DFT results

Within r2SCAN, Ni3Sc2Si5 (Cmc21) is found to have a volume-specific absorption cross-section σ_abs/V of a small sphere in H₂O (400–700 nm) of 10 μm²/μm³ and a volume-specific absorption cross-section σ_abs/V of a small sphere in H₂O (700–1350 nm) of 4.0 μm²/μm³.
PuKN2 (R-3m) was studied in r2SCAN, where its volume-specific absorption cross-section σ_abs/V of a small sphere in H₂O (400–700 nm) equals 9.6 μm²/μm³ and its volume-specific absorption cross-section σ_abs/V of a small sphere in H₂O (700–1350 nm) equals 12 μm²/μm³.
Ga4Zn3Ba (P4/mmm) was studied in r2SCAN, where its volume-specific absorption cross-section σ_abs/V of a small sphere in H₂O (400–700 nm) equals 12 μm²/μm³ and its volume-specific absorption cross-section σ_abs/V of a small sphere in H₂O (700–1350 nm) equals 3.6 μm²/μm³.
Within r2SCAN, MoW6V2 (P-3m1) is found to have a volume-specific absorption cross-section σ_abs/V of a small sphere in H₂O (400–700 nm) of 11 μm²/μm³ and a volume-specific absorption cross-section σ_abs/V of a small sphere in H₂O (700–1350 nm) of 4.1 μm²/μm³.
Within r2SCAN, Ga2In2Au7 (C2/m) is found to have a volume-specific absorption cross-section σ_abs/V of a small sphere in H₂O (400–700 nm) of 13 μm²/μm³ and a volume-specific absorption cross-section σ_abs/V of a small sphere in H₂O (700–1350 nm) of 2.6 μm²/μm³.
Within r2SCAN, Sc2MgAl (Fm-3m) is found to have a volume-specific absorption cross-section σ_abs/V of a small sphere in H₂O (400–700 nm) of 18 μm²/μm³ and a volume-specific absorption cross-section σ_abs/V of a small sphere in H₂O (700–1350 nm) of 4.2 μm²/μm³.
HgReTi2 (P4/mmm) was studied in r2SCAN, where its volume-specific absorption cross-section σ_abs/V of a small sphere in H₂O (400–700 nm) equals 8.5 μm²/μm³ and its volume-specific absorption cross-section σ_abs/V of a small sphere in H₂O (700–1350 nm) equals 4.2 μm²/μm³.
CuAu5 (Amm2) was studied in r2SCAN, where its volume-specific absorption cross-section σ_abs/V of a small sphere in H₂O (400–700 nm) equals 30 μm²/μm³ and its volume-specific absorption cross-section σ_abs/V of a small sphere in H₂O (700–1350 nm) equals 1.6 μm²/μm³.
Within r2SCAN, Ga3Mg5 (Cmmm) is found to have a volume-specific absorption cross-section σ_abs/V of a small sphere in H₂O (400–700 nm) of 6.9 μm²/μm³ and a volume-specific absorption cross-section σ_abs/V of a small sphere in H₂O (700–1350 nm) of 2.0 μm²/μm³.
Cu4ZrHf2Ge4 (Immm) was studied in r2SCAN, where its volume-specific absorption cross-section σ_abs/V of a small sphere in H₂O (400–700 nm) equals 10 μm²/μm³ and its volume-specific absorption cross-section σ_abs/V of a small sphere in H₂O (700–1350 nm) equals 5.7 μm²/μm³.
Within r2SCAN, ordered In0.125Ga0.75Al0.125 (Amm2) is found to have a volume-specific absorption cross-section σ_abs/V of a small sphere in H₂O (400–700 nm) of 2.8 μm²/μm³ and a volume-specific absorption cross-section σ_abs/V of a small sphere in H₂O (700–1350 nm) of 0.73 μm²/μm³.
AuSrSi (P213) was studied in r2SCAN, where its volume-specific absorption cross-section σ_abs/V of a small sphere in H₂O (400–700 nm) equals 17 μm²/μm³ and its volume-specific absorption cross-section σ_abs/V of a small sphere in H₂O (700–1350 nm) equals 6.7 μm²/μm³.